formula; symmetry; method; remark; result
Pb2O3; P21/c; DFT (PBE); -; unit cell volume (20 atoms) 326.8 Å³
wurtzite CdS; P63mc; PBEsol+D3; -; unit cell volume (Z = 2) 96.82 Å³
Na4AgAu3Te2Se2; Fmm2; r2SCAN meta-GGA; -; unit cell volume (Z = 4) 1123 Å³
La3Au3Al4Ga2; Cm; r2SCAN meta-GGA; -; "unit cell volume 540.5 Å³; number of formula units Z 2; volume per atom 22.52 Å³"
AlBSb2; P3m1; DFT (PBEsol); -; "unit cell volume (Z = 3) 279.5 Å³; volume per atom 23.29 Å³"
GeH2; P212121; rev-vdW-DF2; -; "unit cell volume (12 atoms) 153.1 Å³; volume per atom 12.76 Å³"
ZnSc2ZrN4; I-4; vdW-DF3-opt1; -; "unit cell volume 222.6 Å³; number of formula units Z 2; volume per atom 13.91 Å³"
La4BiAs2Te; P2/m; HSE06 hybrid DFT; -; "unit cell volume (8 atoms) 256.8 Å³; volume per atom 32.10 Å³"
orthorhombic Sb2O3; Pccn; PET-OMAD-S+D3(BJ) (machine-learned potential); -; unit cell volume (20 atoms) 305.3 Å³
HfZrN2; P-6m2; DFT (PBEsol); -; "unit cell volume 46.35 Å³; number of formula units Z 1"
Li2GaAlTe4; I-4; r2SCAN+rVV10; -; "unit cell volume 473.1 Å³; number of formula units Z 2"
CoReAs2; P63/mmc; HSE12s; doubtful: it relaxed to a cell whose proportions differ from the given one's by over 8%; "unit cell volume (Z = 2) 114.6 Å³; volume per atom 14.33 Å³"
BaRh3Zn2; P6/mmm; HSE06 hybrid DFT; -; "unit cell volume (Z = 1) 108.9 Å³; volume per atom 18.16 Å³"
ZnSiN2; P-6m2; DFT-LDA; -; "unit cell volume 44.83 Å³; number of atoms in the cell 4"
Rb2U2O7; C2/m; r2SCAN meta-GGA; -; unit cell volume (22 atoms) 411.4 Å³
Mg14SiBi; P-6m2; r2SCAN meta-GGA; -; unit cell volume (16 atoms) 354.9 Å³
Ti6BSi2; P-62m; DFT (PBE); -; "unit cell volume (9 atoms) 132.3 Å³; volume per atom 14.70 Å³"
TaRh2; P21/m; r2SCAN meta-GGA; -; unit cell volume (Z = 2) 89.90 Å³
Na16Ga4GeTe12; I23; r2SCAN meta-GGA; -; "unit cell volume 1917 Å³; number of formula units Z 2"
Sr2ThO4; I4/mmm; r2SCAN+rVV10; -; "unit cell volume 263.3 Å³; number of formula units Z 2"
HfTiMnNi; P4mm; HSE03; -; "unit cell volume 57.83 Å³; number of atoms in the cell 4"
PtB3; P-6m2; PET-OMat-S (machine-learned potential); -; unit cell volume (4 atoms) 35.64 Å³
PtPb; P63/mmc; r2SCAN+rVV10; -; "unit cell volume 87.76 Å³; number of atoms in the cell 4"
Mg4BiSe2Cl; I4/mmm; r2SCAN meta-GGA; -; "unit cell volume 358.4 Å³; number of atoms in the cell 16"
Na2BaMn6O14; C2; PBE+U; -; unit cell volume (46 atoms) 615.5 Å³
WTeReSe9; P3m1; DFT (PBEsol); -; "unit cell volume 296.1 Å³; number of atoms in the cell 12"
CsNbO3; P4mm; r2SCAN meta-GGA; -; unit cell volume (5 atoms) 90.30 Å³
ZrAgZn2; F-43m; MS2; -; "unit cell volume 265.2 Å³; number of atoms in the cell 16; volume per atom 16.57 Å³"
Co2SbAsS2; P21; DFT (PBEsol); -; unit cell volume (Z = 2) 178.9 Å³
SrAgAs; P63/mmc; PBE+D3(BJ); -; "unit cell volume 145.1 Å³; number of atoms in the cell 6"
RbGaGeBr2Cl4; C2; DFT (PBEsol); -; "unit cell volume 561.3 Å³; number of atoms in the cell 18"
Ag4Zn7Ga; P-3m1; r2SCAN meta-GGA; -; unit cell volume (Z = 1) 186.2 Å³